Simulation summary

r2SCAN gives Ba6Bi2O11 (P1) a density of 6.66 g/cm³, an energy relative to the most stable decomposition products of -44 meV per atom and a cohesive energy per atom of 4.83 eV atom⁻¹.
r2SCAN gives Sn3Si3Bi (P-3m1) a density of 5.58 g/cm³, an energy relative to the most stable decomposition products of 200 meV per atom, a cohesive energy per atom of 3.52 eV atom⁻¹ and a N(E_F) of 0.25 per eV per atom.
r2SCAN predicts that ZnHfN2 (Pna21) has a density of 8.42 g/cm³, an energy relative to the most stable decomposition products of 66 meV per atom and a cohesive energy per atom of 5.48 eV atom⁻¹.
a learned potential predicts that glassy Si–La–Sc–O–N (23.8 at.% Si, 10.2 at.% La, 3.8 at.% Sc, 49.8 at.% O and 12.5 at.% N) has a density of 3.872 g/cm³, an atomic number density of 72.310 atoms/nm³ and a mean cation coordination number of 5.029.
r2SCAN predicts that Bi23TcTe24Se24 (Cm) has a density of 6.69 g/cm³, an energy relative to the most stable decomposition products of 70 meV per atom and a cohesive energy per atom of 2.67 eV atom⁻¹.
r2SCAN gives Ti2WMoC4 (C2/m) a density of 8.635 g/cm³, an average nearest-neighbor distance of 2.161 Å, an a-axis lattice constant of 10.22 Å, a cell length b of 3.056 Å, a cell length c of 5.296 Å and a conventional unit cell angle β of 99.93 degrees.
r2SCAN+rVV10 predicts that SbAsTe3 (C2/m) has a density of 6.12 g/cm³, an energy relative to the most stable decomposition products of 16 meV per atom and a cohesive energy per atom of 2.73 eV atom⁻¹.
r2SCAN+U predicts that Ag2MnF6 (P42/mnm) has a density of 4.86 g/cm³.
r2SCAN predicts that Si3As4 (Fd-3m) has a density of 4.596 g/cm³, an average nearest-neighbor distance of 2.434 Å, an a-axis lattice constant of 10.35 Å and a mean bond length between the As site and its 4 nearest neighbours of 2.474 Å.
r2SCAN predicts that Ru2PdPt3 (P4/mmm) has a density of 16.9 g/cm³.
r2SCAN predicts that Ag4SiSe4 (I-4) has a density of 6.37 g/cm³, an energy relative to the most stable decomposition products of 18 meV per atom and a cohesive energy per atom of 3.19 eV atom⁻¹.
r2SCAN+rVV10 predicts that FeScGeSe5 (P-1) has a density of 4.52 g/cm³, an energy relative to the most stable decomposition products of 50 meV per atom and a cohesive energy per atom of 4.14 eV atom⁻¹.
r2SCAN+rVV10 predicts that MoAlB MAB phase has a density of 6.43 g/cm³, an energy relative to the most stable decomposition products of -44 meV per atom, a cohesive energy per atom of 5.83 eV atom⁻¹ and a N(E_F) of 0.22 per eV per atom. Experimentally, it has a density of 6.373 g/cm³.
PBEsol predicts that In3N2 (P3m1) has a density of 6.95 g/cm³, an energy relative to the most stable decomposition products of 57 meV per atom and a N(E_F) of 0.15 per eV per atom.
HSE06 gives MgZn3Si2O8 (Cm) a density of 5.399 g/cm³, an average nearest-neighbor distance of 1.850 Å, an a-axis lattice constant of 9.501 Å, a cell length b of 2.758 Å, a cell length c of 9.497 Å and a conventional unit cell angle β of 90.19 degrees.
r2SCAN gives CSi4 (Imma) a density of 2.507 g/cm³, an average nearest-neighbor distance of 2.159 Å, an a-axis lattice constant of 3.447 Å, a cell length b of 3.726 Å, a cell length c of 25.65 Å and a mean bond length between the C site and its 4 nearest neighbours of 2.027 Å.
r2SCAN+rVV10 predicts that orthorhombic ZnSiN2 (Pna21) has a density of 4.94 g/cm³, an energy relative to the most stable decomposition products of -212 meV per atom and a cohesive energy per atom of 5.05 eV atom⁻¹.
r2SCAN+rVV10 predicts that Cu8Mg16PtIn7Se32 (P1) has a density of 4.60 g/cm³, an energy relative to the most stable decomposition products of 76 meV per atom, a cohesive energy per atom of 3.62 eV atom⁻¹ and a N(E_F) of 0.06 per eV per atom.
r2SCAN predicts that La2Fe3MoC4 (C222) has a density of 7.421 g/cm³, an average nearest-neighbor distance of 2.146 Å, an a-axis lattice constant of 4.965 Å, a cell length b of 10.69 Å, a cell length c of 4.971 Å and a mean bond length at the Fe site for 4-fold coordination of 1.961 Å.
r2SCANh gives AgIn8GaAl6O24 (Amm2) a density of 6.15 g/cm³.
r2SCAN gives K3NaO (Pm-3m) a density of 1.52 g/cm³, an energy relative to the most stable decomposition products of 182 meV per atom and a cohesive energy per atom of 1.87 eV atom⁻¹.
r2SCAN predicts that Sr4CaPd2Sb (I4/mcm) (spin polarisation off) has a density of 4.64 g/cm³, a cohesive energy per atom of 3.22 eV atom⁻¹ and a N(E_F) of 0.72 per eV per atom.
r2SCAN+rVV10 gives Ga3Se4 (P-3m1) a density of 5.21 g/cm³, an energy relative to the most stable decomposition products of 63 meV per atom and a cohesive energy per atom of 3.47 eV atom⁻¹.
r2SCAN+rVV10 predicts that Ca4NF5 (P2/m) has a density of 3.18 g/cm³, an energy relative to the most stable decomposition products of 49 meV per atom and a cohesive energy per atom of 5.26 eV atom⁻¹.